- LaPS (space group Pnma): r²SCAN cell volume (Z = 8) 560.6 Å³, volume per atom 23.36 Å³
- Ba16Mn7SnI48 (space group P-1): r2SCAN+U+rVV10 cell volume (Z = 1) 2895 Å³